DFT results

Formula, Symmetry, Functional, Remark, Result
CeAl4, I4/mmm, PET-OMat-S (machine-learned potential), -, conventional cell volume (Z = 2) 205.0 Å³
D022 NbPd3, -, PET-OMat-S (machine-learned potential), -, conventional cell volume (Z = 2) 125.3 Å³
Cs2LaInI6, Fm-3m, HSEsol, -, conventional cell volume (Z = 4) 2098 Å³; volume per atom 52.46 Å³
Ge3Si, R3m, DFT-PBEsol, -, conventional cell volume (hexagonal axes) 266.3 Å³; number of atoms in the cell 12
LaMnF6, Pnma, r2SCAN+U, -, conventional cell volume (Z = 4) 424.3 Å³
CaCo3SiGe3O12, R-3, DFT-r2SCAN, -, "conventional cell volume (hexagonal axes, Z = 3) 557.7 Å³"
BAlPSb, P3m1, DFT (LDA), -, conventional cell volume (Z = 1) 75.43 Å³; volume per atom 18.86 Å³
Ba2BiTaO6, P21/c, DFT-r2SCAN, doubtful, conventional cell volume 314.5 Å³; number of atoms in the cell 20
Ac2Hg3O6, C2/m, DFT-r2SCAN, -, conventional cell volume (22 atoms) 421.1 Å³
Ta10IrPd, P-1, MS0, -, conventional cell volume 202.9 Å³; number of formula units Z 1
TaNbCuNi, P4mm, DFT (LDA), -, conventional cell volume 55.75 Å³; number of formula units Z 1; volume per atom 13.94 Å³
Sr2AuAsO6, C2/m, MACE-MPA-0 (machine-learned potential), -, conventional cell volume (20 atoms) 276.9 Å³; volume per atom 13.85 Å³
Sn4TeSe3, Pm, r2SCAN+rVV10, -, conventional cell volume 228.4 Å³; number of formula units Z 1
TaWTe, P4/nmm, r2SCAN+rVV10, -, conventional cell volume 123.8 Å³; number of formula units Z 2
Sc4CS3, I4/mmm, N12, -, conventional cell volume (16 atoms) 252.4 Å³
Sr2Ag6AlGa3, P-6m2, vdW-DF-cx, -, conventional cell volume (12 atoms) 250.1 Å³; volume per atom 20.84 Å³
Pb2Cd2S3Te, Amm2, AM05, -, conventional cell volume 482.8 Å³; number of formula units Z 2; volume per atom 30.17 Å³
cubic ReO3, -, PET-OMat-S (machine-learned potential), -, conventional cell volume 54.46 Å³; number of atoms in the cell 4
Ba2ErBiO6, Fm-3m, MACE-MPA-0 (machine-learned potential), -, conventional cell volume 652.7 Å³; number of formula units Z 4
GeAs2O7, P1, r2SCAN+rVV10, -, conventional cell volume 253.0 Å³; number of atoms in the cell 20
ordered ScIn0.5Ga0.5O3, P-3m1, AM05, -, conventional cell volume (10 atoms) 122.9 Å³; volume per atom 12.29 Å³
CdZnS2, Cm, r2SCAN+D4, -, conventional cell volume (16 atoms) 352.4 Å³
Ta3Te5, C2/m, r2SCAN+rVV10, -, conventional cell volume (32 atoms) 823.0 Å³
La2Nb6W3Te3O36, P-3m1, DFT-r2SCAN, -, conventional cell volume (Z = 1) 697.0 Å³; volume per atom 13.94 Å³
Mn6GaGe, P4/mmm, rVV10, not the ground state, conventional cell volume 97.96 Å³; number of formula units Z 1
CaPd2Si2, I4/mmm, DFT-PBEsol, -, conventional cell volume 170.6 Å³; number of formula units Z 2
WRe, Pm-3m, DFT-r2SCAN, -, conventional cell volume 30.71 Å³; number of atoms in the cell 2
PbBrI, R-3m, r2SCAN+D3(BJ), -, "conventional cell volume (hexagonal axes, 18 atoms) 704.8 Å³"
NaLi6TaO6, R-3m, DFT-r2SCAN, -, "conventional cell volume (hexagonal axes, Z = 3) 408.7 Å³"
rock-salt BaTe, Fm-3m, r2SCAN+rVV10, -, conventional cell volume (8 atoms) 345.4 Å³
TiW2Mn, P4/nmm, MACE-MPA-0 (machine-learned potential), -, conventional cell volume 119.4 Å³; number of formula units Z 2; volume per atom 14.93 Å³
HfGeO4, I-4m2, DFT-PBEsol, -, conventional cell volume (12 atoms) 148.6 Å³; volume per atom 12.39 Å³